Simulation summary

| formula | space group | case | functional | remark | static relative permittivity | experiment |
|---|---|---|---|---|---|---|
| TlCsTe | P3m1, trigonal | - | DFT (r2SCAN) | - | 11 | - |
| LiTaF6 | Fm-3m | - | r2SCAN+D3(BJ)-ATM | - | 5 | - |
| Be7MgC4 | P-43m, cubic | - | SG4 | doubtful | 17 | - |
| rock-salt CaSe | Fm-3m, cubic | - | r2SCAN and r2SCAN+rVV10 | - | 11 | static permittivity 7.8 |
| ZnK4P2 | R-3m, rhombohedral | - | r2SCAN and r2SCAN+rVV10 | - | 8 | - |
| GaSr3Na3P4 | P63mc, hexagonal | - | r2SCAN and r2SCAN+rVV10 | - | 14 | - |
| KIn(TeO3)2 | Pnma | - | DFT (r2SCAN) | - | 9 | - |
| HoAsO4 | I41/amd, tetragonal | - | DFT (r2SCAN) | - | 9 | - |
| spinel CdCr2S4 | Fd-3m | - | PBEsol+U | on the crystal relaxed again in that | 12 | static permittivity 9.79 (spinel, 300 K) |
| Mg3PCl3 | Pm, monoclinic | - | DFT (r2SCAN) | - | 6 | - |
| V2YLaO8 | I-4m2, tetragonal | pressure: 9 GPa | DFT-PBEsol | - | 11 | - |
| CuV2O6 | C2/c | - | r2SCAN and HSE06 | - | 9 | - |
| CuBS2 | I-42d | - | r2SCAN+D3(BJ) | - | 9 | - |
| ordered Cd0.5Zn0.5S | P-4m2, tetragonal | - | DFT (r2SCAN) | - | 9 | - |
| CdLi2GeSe2Te2 | C2, monoclinic | - | DFT-PBEsol | doubtful | 11 | - |
| BeO | P42/mnm | +4.5% biaxial strain in the (110) plane, other dimensions held | r2SCAN+D3(BJ) | - | 8 | unstrained BeO (wurtzite, P63mc): static permittivity 6.5 (293 K, at 1 MHz) |
| CuGaAlO4 | P4122 | - | r2SCAN and HSE06 | - | 10 | - |
| alpha-Al2O3 | - | - | DFT (r2SCAN) | - | 10 | static permittivity 9.8 (corundum, substrate ceramic) |
| Sr2HfO4 | P42/ncm | - | DFT (r2SCAN) | - | 20 | - |
| YMgO4B | Pnma, orthorhombic | - | DFT (r2SCAN) | - | 21 | - |
| BiTeI | P3m1, trigonal | - | r2SCAN and r2SCAN+rVV10 | - | 26 | - |
| TiMg3BaN4 | Cm, monoclinic | - | r2SCANh | - | 16 | - |
| OsCs2O2F4 | C2/m, monoclinic | +1.2% axial strain in the [001] direction | DFT-PBEsol | doubtful | 9 | - |
| chalcopyrite LiInSe2 | I-42d | - | r2SCAN and r2SCAN+rVV10 | - | 8 | LiInSe2 (orthorhombic, Pna21): static permittivity 8.5 |
| LiNaRb2S2 | P-4m2, tetragonal | - | DFT-PBEsol | - | 10 | - |
| delafossite AgAlO2 | R-3m | +4.5% shear strain between [0001] and [11-20] | DFT-PBEsol | - | 11 | - |
| AlCd2NaSe4 | I-4, tetragonal | pressure: 2 GPa | DFT (r2SCAN) | - | 8 | - |
| WSrCd2O6 | C2/m, monoclinic | - | DFT-PBEsol | - | 63 | - |
| Be2Cd2MgTe5 | I-4m2, tetragonal | shear strain of +1.12% between the [001] and [110] directions | DFT (r2SCAN) | - | 9 | - |
| beta-V2O5 | P21/m | - | r2SCAN+rVV10 | - | 29 | V2O5 (Pmmn): static permittivity 13.84 |
| NH4FePO4·H2O | Pc | - | r2SCAN+U+rVV10 and HSE06 | - | 7 | - |
| MnBa2Se2F2 | P-4m2, tetragonal | - | r2SCAN and HSE06 | - | 10 | - |